{"formula": "LaYCu2Ge2", "sg": "P-3m1", "xc": "r2SCAN", "spectral reflectance R(λ) at 450 nm [%]": 36, "spectral reflectance R(λ) at 550 nm [%]": 43, "spectral reflectance R(λ) at 633 nm [%]": 53, "spectral reflectance R(λ) at 650 nm [%]": 55}
{"formula": "YSc3Ni4", "sg": "R-3m", "xc": "r2SCAN", "spectral reflectance R(λ) at 450 nm [%]": 40, "spectral reflectance R(λ) at 550 nm [%]": 39, "spectral reflectance R(λ) at 633 nm [%]": 44, "spectral reflectance R(λ) at 650 nm [%]": 47}
{"formula": "ScTi2Pd9", "sg": "P4/mmm", "xc": "r2SCAN", "spectral reflectance R(λ) at 450 nm [%]": 60, "spectral reflectance R(λ) at 550 nm [%]": 63, "spectral reflectance R(λ) at 633 nm [%]": 66, "spectral reflectance R(λ) at 650 nm [%]": 66}
{"formula": "LuPd3", "sg": "Pm-3m", "xc": "r2SCAN", "spectral reflectance R(λ) at 450 nm [%]": 55, "spectral reflectance R(λ) at 550 nm [%]": 48, "spectral reflectance R(λ) at 633 nm [%]": 40, "spectral reflectance R(λ) at 650 nm [%]": 40}
{"formula": "LaIn3", "sg": "Pm-3m", "xc": "r2SCAN", "spectral reflectance R(λ) at 450 nm [%]": 70, "spectral reflectance R(λ) at 550 nm [%]": 75, "spectral reflectance R(λ) at 633 nm [%]": 74, "spectral reflectance R(λ) at 650 nm [%]": 74}
{"formula": "PtBe", "sg": "Pm-3m", "xc": "r2SCAN", "spectral reflectance R(λ) at 450 nm [%]": 46, "spectral reflectance R(λ) at 550 nm [%]": 51, "spectral reflectance R(λ) at 633 nm [%]": 54, "spectral reflectance R(λ) at 650 nm [%]": 55}
{"formula": "Ag2Sn", "sg": "I4/mmm", "xc": "r2SCAN", "spectral reflectance R(λ) at 450 nm [%]": 65, "spectral reflectance R(λ) at 550 nm [%]": 62, "spectral reflectance R(λ) at 633 nm [%]": 62, "spectral reflectance R(λ) at 650 nm [%]": 62}
{"formula": "Y2Au3In", "sg": "Fmmm", "xc": "r2SCAN", "spectral reflectance R(λ) at 450 nm [%]": 42, "spectral reflectance R(λ) at 550 nm [%]": 49, "spectral reflectance R(λ) at 633 nm [%]": 49, "spectral reflectance R(λ) at 650 nm [%]": 49}
{"formula": "MgAg4Zn3", "sg": "P4/mmm", "xc": "r2SCAN", "spectral reflectance R(λ) at 450 nm [%]": 59, "spectral reflectance R(λ) at 550 nm [%]": 56, "spectral reflectance R(λ) at 633 nm [%]": 80, "spectral reflectance R(λ) at 650 nm [%]": 86}
{"formula": "BaAg2GeTe4", "sg": "I222", "xc": "r²SCAN+rVV10", "spectral reflectance R(λ) at 450 nm [%]": 34, "spectral reflectance R(λ) at 550 nm [%]": 37, "spectral reflectance R(λ) at 633 nm [%]": 33, "spectral reflectance R(λ) at 650 nm [%]": 33}
{"formula": "Ni9Ge2Si", "sg": "P4/mmm", "xc": "r2SCAN", "spectral reflectance R(λ) at 450 nm [%]": 60, "spectral reflectance R(λ) at 550 nm [%]": 69, "spectral reflectance R(λ) at 633 nm [%]": 71, "spectral reflectance R(λ) at 650 nm [%]": 71}
{"formula": "BiNi2Te3", "sg": "P-3m1", "xc": "r²SCAN+rVV10", "spectral reflectance R(λ) at 450 nm [%]": 57, "spectral reflectance R(λ) at 550 nm [%]": 62, "spectral reflectance R(λ) at 633 nm [%]": 64, "spectral reflectance R(λ) at 650 nm [%]": 63}
{"formula": "LiLa2Ir4Ge3", "sg": "P-4m2", "xc": "r2SCAN", "spectral reflectance R(λ) at 450 nm [%]": 49, "spectral reflectance R(λ) at 550 nm [%]": 52, "spectral reflectance R(λ) at 633 nm [%]": 48, "spectral reflectance R(λ) at 650 nm [%]": 47}
{"formula": "Mg5Rh4Ga2", "sg": "P-1", "xc": "r2SCAN", "spectral reflectance R(λ) at 450 nm [%]": 48, "spectral reflectance R(λ) at 550 nm [%]": 55, "spectral reflectance R(λ) at 633 nm [%]": 56, "spectral reflectance R(λ) at 650 nm [%]": 56}
{"formula": "ScZrCu10", "sg": "Pmmm", "xc": "r2SCAN", "spectral reflectance R(λ) at 450 nm [%]": 52, "spectral reflectance R(λ) at 550 nm [%]": 58, "spectral reflectance R(λ) at 633 nm [%]": 61, "spectral reflectance R(λ) at 650 nm [%]": 62}
{"formula": "Ca2Ni3AgAs4", "sg": "P-4m2", "xc": "r2SCAN", "spectral reflectance R(λ) at 450 nm [%]": 32, "spectral reflectance R(λ) at 550 nm [%]": 40, "spectral reflectance R(λ) at 633 nm [%]": 57, "spectral reflectance R(λ) at 650 nm [%]": 59}